{"formula": "NbRhNi4", "sg": "F-43m", "xc": "r2SCAN", "unit cell volume [Å³]": 287.2, "number of formula units Z": 4}
{"formula": "RaCa2As2", "sg": "P-3m1", "xc": "r2SCAN", "unit cell volume [Å³]": 171.3, "number of formula units Z": 1}
{"formula": "Mg3HgS3Se", "sg": "Cm", "xc": "AM05", "unit-cell volume (16 atoms) [Å³]": 389.1}
{"formula": "YLaCs₂O₄", "sg": "No. 10", "xc": "SevenNet-0+D3(BJ) (machine-learned potential)", "cell volume (Z = 1) [Å³]": 157.3}
{"formula": "PbPd₂Tm₂", "sg": "No. 127", "xc": "r2SCAN", "cell volume V [Å³]": 214.5, "number of formula units Z": 2, "volume per atom [Å³]": 21.45}
{"formula": "In₂V₂C", "sg": "No. 194", "xc": "PBEsol", "unit cell volume [Å³]": 151.7, "number of formula units Z": 2}
{"formula": "NbVO5", "sg": "Pnma", "xc": "r2SCAN", "conventional cell volume [Å³]": 461.7, "number of atoms in the cell": 28, "volume per atom [Å³]": 16.49}
{"formula": "KZr2PbO6", "sg": "C2/c", "xc": "MACE-MPA-0 (machine-learned potential)", "unit cell volume [Å³]": 761.4, "number of formula units Z": 4}
{"formula": "CoIr₈", "sg": "No. 139", "xc": "r2SCAN", "volume of the conventional unit cell (18 atoms) [Å³]": 248.5}
{"formula": "zinc thioaluminate", "sg": "No. 6", "xc": "r2SCAN", "cell volume [Å³]": 146.4, "number of atoms in the cell": 7, "volume per atom [Å³]": 20.92}
{"formula": "In8Se3S", "sg": "Cm", "xc": "r2SCAN", "cell volume V [Å³]": 631.3, "number of formula units Z": 2}
{"formula": "Ag(C₆H₆)(ClO₄)", "sg": "No. 63", "xc": "r2SCAN+rVV10", "unit-cell volume [Å³]": 706.3, "number of formula units Z": 4}
{"formula": "TaNbC₂", "sg": "No. 123", "xc": "PBEsol", "cell volume [Å³]": 43.94, "number of atoms in the cell": 4, "volume per atom [Å³]": 10.98}
{"formula": "orthorhombic strontium stannate", "sg": "No. 62", "xc": "HSE06", "cell volume V (20 atoms) [Å³]": 263.7}
{"formula": "AlNb₂", "sg": "No. 139", "xc": "PBEsol", "unit cell volume [Å³]": 102.2, "number of atoms in the cell": 6}
{"formula": "cubic perovskite barium stannate", "xc": "LDA", "volume of the unit cell (Z = 1) [Å³]": 68.40}
{"formula": "W₃V₃Nb₂", "sg": "No. 65", "xc": "HSE06", "cell volume [Å³]": 244.7, "number of atoms in the cell": 16}
{"formula": "Zn₅CdMgSe₇", "sg": "No. 160", "xc": "PET-OMat-S (machine-learned potential)", "cell volume V (hexagonal axes, 42 atoms) [Å³]": 1047}
{"formula": "SnHgNa₂SSe₃", "sg": "No. 8", "xc": "PBEsol", "unit cell volume (16 atoms) [Å³]": 469.7}
{"formula": "NiZr₂", "sg": "No. 63", "xc": "r2SCAN", "conventional cell volume (12 atoms) [Å³]": 226.7}
{"formula": "In5Sb4Bi", "sg": "Cm", "xc": "PBEsol", "volume of the conventional unit cell (Z = 2) [Å³]": 706.9}
{"formula": "R8 germanium", "sg": "No. 148", "xc": "Tersoff (force field)", "volume of the conventional unit cell (hexagonal axes, 24 atoms) [Å³]": 502.2, "volume per atom [Å³]": 20.92}
{"formula": "Ca4Au3As", "sg": "I4/mmm", "xc": "r2SCAN", "volume of the conventional unit cell (Z = 2) [Å³]": 375.5}
{"formula": "Ga4Al2As3Bi3", "sg": "P3m1", "xc": "r2SCAN+D3(BJ)", "cell volume V [Å³]": 322.1, "number of formula units Z": 1, "volume per atom [Å³]": 26.84}